compound & case & functional & remark & total spin magnetic moment of the cell [Bohr magnetons] & maximum local spin moment [Bohr magnetons] \\
\hline
3R-copper indium oxide & Nb dopant on an In site, 14.3% Nb & GGA-PBEsol & doubtful: the moment doesn't fit the electron count, so bands are partly filled on this k-mesh & 0.889 & 0.362 \\